{"formula": "film of MoP (10-11) on Ti3O (0001)", "xc": "r²SCAN+rVV10", "interface separation energy [J/m²]": 4.72, "shortest interfacial contact distance [Å]": 2.45, "contact potential V_c [eV]": 0.03}
{"formula": "film of SiGe (110) on SrN2O6 (110)", "xc": "r²SCAN+rVV10", "interface separation energy [J/m²]": 0.59, "shortest interfacial contact distance [Å]": 1.75}
{"formula": "film of cubic SrZrO3 (100) on monoclinic Ga2O3 (100)", "xc": "r²SCAN+rVV10", "interface separation energy [J/m²]": 1.95, "shortest interfacial contact distance [Å]": 1.99, "interface dipole (ID) [eV]": -1.65}
{"formula": "film of cubic ZnS (110) on Ba2ZnN2 (001)", "xc": "r²SCAN+rVV10", "interface separation energy [J/m²]": 0.65, "shortest interfacial contact distance [Å]": 1.83, "interface dipole (ID) [eV]": 1.58}
{"formula": "film of InP (110) on cubic CuI (110)", "xc": "r²SCAN+rVV10", "interface separation energy [J/m²]": 1.07, "shortest interfacial contact distance [Å]": 2.20, "interface dipole (ID) [eV]": 0.0390}
{"formula": "Ir(001) on Si2N2O(010) (sinoite structure)", "xc": "r²SCAN+rVV10", "remark": "this method failed its lab check", "work of interfacial separation per unit area [J/m²]": 2.78, "work of adhesion (limited to the metal's work of cohesion) [J/m²]": 2.78, "θ_c [degrees]": 103}
{"formula": "I41/amd Sn(100) on Pm-3m MgAu(110)", "xc": "r²SCAN+rVV10", "interface separation energy [J/m²]": 1.27, "shortest interfacial contact distance [Å]": 2.84, "contact potential V_c [eV]": -0.0418}
{"formula": "film of LiH (100) on tetragonal HfO2 (001)", "xc": "r²SCAN+rVV10", "interface separation energy [J/m²]": 0.72, "shortest interfacial contact distance [Å]": 1.84, "interface dipole (ID) [eV]": -1.47}
{"formula": "Pm-3m FeNi3(110) on Fm-3m HgPo(110)", "xc": "r²SCAN+rVV10", "interface separation energy [J/m²]": 2.64, "shortest interfacial contact distance [Å]": 2.53, "contact potential V_c [eV]": -0.45}
{"formula": "film of Au (111) on LiNbO3 (11-20)", "xc": "r²SCAN+rVV10", "remark": "this method failed a lab check: work of separation", "interface separation energy [J/m²]": 0.523}
{"formula": "film of ScAl3N4 (010) [wurtzite (11-20)] on WS2 (0001)", "xc": "r²SCAN+rVV10", "interface separation energy [J/m²]": 0.42, "shortest interfacial contact distance [Å]": 2.92, "interface dipole (ID) [eV]": -0.14}
{"formula": "film of Bi4Si3O12 (110) on SiC (110) (F-43m)", "xc": "r²SCAN+rVV10", "interface separation energy [J/m²]": 1.84, "shortest interfacial contact distance [Å]": 1.67, "interface dipole (ID) [eV]": -1.66}